ZrCuSiAs-type LaZnAsO [P4/nmm]; HSE06; high-frequency dielectric constant ε∞: 8.36; refractive index (RI): 2.89; optical birefringence: 0.401; below-gap reflectance: 0.236; electronic dipole polarizability: 12.9 Å³ per formula unit
CBTS [P3121]; r2SCAN; max. thickness-shear k²: 0.6 %; highest e31,f under substrate clamping: 0.20 C m⁻²; max. energy harvesting FoM: 0.37 GPa
Cd1 Co1 O6 Pu1 [P-31c]; r²SCAN+U; maximum local spin magnetic moment μ_spin within a sphere: 1.31 μB
Cl9 K3 Mg2 Pu1 [C2/m]; r²SCAN+rVV10; volume: 27.3 Å³ per atom